Computed values

r²SCAN+rVV10 predicts that SrCl$_2$(110)/Ge(110) has a work of separation W$_{sep}$ of 0.433 J m-2, a shortest interfacial contact distance of 2.38 angstrom and an interface dipole Δ of -0.961 eV.
r²SCAN+rVV10 gives Ca(111)/SiC(11−20) (4H type) (remark: this method failed its lab check) a work of separation W$_{sep}$ of 2.43 J m-2, a W$_{ad}$ (capped at 2γ_metal) of 1.12 J m-2 and a contact angle (CA) of 0 deg.